Simulation summary

Q: What does r²SCAN+rVV10 give for the (210) surface plane of InGa3As4 (P-43m) (terminated by In (out of InGa), with As, a half layer of Ga and As beneath and, on the other side, terminated by a half layer of Ga, with As, Ga (out of InGa) and As beneath)?
A: The mean specific surface energy is 0.95 J/m² and the isotropic part of the mean tensile surface stress is 0.5 N/m.

Q: What does r²SCAN give for the (001) surface plane of Sr3CuFe2O8 (Pmmm) (FeO2-terminated, with Sr beneath and, on the other side, SrO-terminated, with FeO2 beneath)?
A: The mean specific surface energy is 1.13 J/m² and the isotropic part of the mean tensile surface stress is 2.8 N/m.

Q: What does r²SCAN give for the (001) surface plane of La3RuSi3 (C2/m) (La-terminated, with Si beneath and, on the other side, LaSi-terminated, with LaSi beneath)?
A: The mean specific surface energy is 0.90 J/m² and the isotropic part of the mean tensile surface stress is 1.7 N/m.

Q: What does r²SCAN give for the (100) surface of La2RhIn8 (P4/mmm) (ending in 5 In over La2RhIn3 and, on the other side, ending in La2RhIn3 over 5 In)?
A: The mean specific surface energy is 0.89 J/m² and the isotropic part of the mean tensile surface stress is 1.2 N/m.